DFT results

crystal & symmetry & theory & result \\
\hline
WSeS & P-6m2 & r2SCAN+SOC & valence spin splitting 430 meV; conduction spin splitting 23 meV \\
BaPa$_{2}$S$_{6}$ & P$\bar{3}$1m & r2SCAN+SOC & valence spin splitting 0.00 meV; valence spin splitting coefficient α 0.00 eV Å; conduction spin splitting 0.00 meV; conduction spin splitting coefficient α 0.00 eV Å \\
Ge$_{2}$S$_{3}$Br$_{2}$ & P$\bar{1}$ & r2SCAN+SOC & valence spin splitting 0.00 meV; valence spin splitting coefficient α 0.00 eV Å; conduction spin splitting 0.00 meV; conduction spin splitting coefficient α 0.00 eV Å \\
K3AcU2O9 & P-3m1 & r2SCAN+SOC & valence spin splitting 0.00 meV; valence spin splitting coefficient α 0.00 eV Å; conduction spin splitting 0.00 meV; conduction spin splitting coefficient α 0.00 eV Å \\
C$_{22}$H$_{20}$N$_{6}$NiS$_{4}$ & P$\bar{1}$ & r2SCAN+SOC & valence spin splitting 0.00 meV; valence spin splitting coefficient α 0.00 eV Å; conduction spin splitting 0.00 meV; conduction spin splitting coefficient α 0.00 eV Å \\
CsCu$_{3}$TiSe$_{4}$ & P2$_{1}$/m & r2SCAN+SOC & valence spin splitting 0.00 meV; valence spin splitting coefficient α 0.00 eV Å; conduction spin splitting 0.00 meV; conduction spin splitting coefficient α 0.00 eV Å \\
Sr$_{2}$SnSe$_{3}$ & C2/c & r2SCAN+SOC & valence spin splitting 0.00 meV; valence spin splitting coefficient α 0.00 eV Å; conduction spin splitting 0.00 meV; conduction spin splitting coefficient α 0.00 eV Å \\
TlCa$_{2}$BiCl$_{8}$ & P2/m & r2SCAN+SOC & valence spin splitting 0.00 meV; valence spin splitting coefficient α 0.00 eV Å; conduction spin splitting 0.00 meV; conduction spin splitting coefficient α 0.00 eV Å \\
LaBiO3 & R-3 & r2SCAN+SOC & valence spin splitting 0.00 meV; valence spin splitting coefficient α 0.00 eV Å; conduction spin splitting 0.00 meV; conduction spin splitting coefficient α 0.00 eV Å \\
CaSeO3 & P21/m & r2SCAN+SOC & valence spin splitting 0.00 meV; valence spin splitting coefficient α 0.00 eV Å; conduction spin splitting 0.00 meV; conduction spin splitting coefficient α 0.00 eV Å \\
germylrubidium & P2$_{1}$/m & r2SCAN+SOC & valence spin splitting 0.00 meV; valence spin splitting coefficient α 0.00 eV Å; conduction spin splitting 0.00 meV; conduction spin splitting coefficient α 0.00 eV Å \\
RbMoO$_{2}$(AsO$_{4}$) & Fddd & r2SCAN+SOC & valence spin splitting 0.00 meV; valence spin splitting coefficient α 0.00 eV Å; conduction spin splitting 0.00 meV; conduction spin splitting coefficient α 0.00 eV Å \\